[r²SCAN] Ni8Cu in I4/mmm, tetragonal: theoretical E_gap = 0.0 eV
[r²SCAN] Cr3RhN in Pm-3m: interband ε_2 at 3 eV = 13, interband ε_2 at 5 eV = 8.1
[GGA-PBEsol] ordered ZnGe0.5Si0.5N2 in I-42m, tetragonal: cell volume per atom = 11 Å³ per atom
[r2SCAN+rVV10] HfZr2S6 in C2/m, at 300 K: κ_L along a = 3.8 W m-1 K-1, LTC along the b-axis = 11 W m-1 K-1, lattice thermal conductivity along the c axis = 6.5 W m-1 K-1
[r2SCAN with HSE06 band edges] BaSi4O9 in P-6c2, hexagonal, substitutional Fe impurity at the Si site (Fe_{Si}), 2c site (1/3, 2/3, 0), most favorable growth conditions for the defect: defect formation energy at mid-gap = 0.57 eV
[r2SCAN with spin–orbit coupling] RbK2SbCl6 in R3: r2SCAN band gap with spin-orbit coupling = 3.70 eV
[r²SCAN] BeMnGa4Se8 in P-4, tetragonal: electron density-of-states effective mass = 0.36 m₀, effective DOS N_c (T = 300 K) = 5.5e+18 cm⁻³, separation between the lowest conduction band and the next one of the same spin = 0.18 eV, effective mass of holes = 2.0 m₀, hole density-of-states effective mass = 4.0 m₀, effective valence band density of states (300 K) = 2e+20 cm⁻³
[r2SCAN shifted to the HSE06 gap] Pa2NpO7 in R-3m, rhombohedral: index of refraction at 589 nm for light polarized perpendicular to the c-axis = 2.26, n_c(589 nm) = 2.28
[r2SCAN with spin–orbit coupling] Cu2WS4 in P-42m, tetragonal, conduction electrons: peak thermoelectric power factor per relaxation time at 300 K = 8.8 ×10¹⁰ W/(m K² s), peak thermoelectric power factor per relaxation time at 600 K = 23 ×10¹⁰ W/(m K² s), peak thermoelectric power factor per relaxation time at 900 K = 33 ×10¹⁰ W/(m K² s)
[r2SCAN+U] BaMn(PO4)2 in C2/m, monoclinic: largest magnetic moment from the spin density integrated over an atomic sphere = 2.54 μB
[r2SCAN+SOC] (100)-oriented Ta4W surface in I4/m, tetragonal, film thickness 10.9 Å: workfunction = 4.1 eV
[r2SCAN+U] LiZnFeF6 in P321, trigonal: cell volume per atom = 11 Å³ per atom
[r2SCAN+rVV10 with HSE06 band edges] F-43m GaAs(110) on F-43m InP(100), fit 2: valence band step from InP to GaAs = 0.943 eV, conduction band step from InP to GaAs = 0.867 eV [experiment: the interface of InP with GaAs: conduction band offset = 0.43 eV (in size)]
[r²SCAN] KSr2NpO5 in Immm, orthorhombic: electron effective mass along the b axis = 25 m₀, c-axis electron effective mass = 26 m₀
[r2SCAN+rVV10] C8H8EuNO9 in P-1, triclinic: hole mass along an axis tilted 11° from [1−10] = 14 m₀, valence-band hole effective mass at an angle of 9° to the reciprocal axis c* = 17 m₀, hole mass along an axis tilted 17° from [110] = 46 m₀
[r2SCAN with spin–orbit coupling] YCuOS in P4/nmm, tetragonal, conduction electrons: maximum S²σ/τ at 900 K for abs(S) ≥ 100 μV/K = 13 ×10¹⁰ W/(m K² s)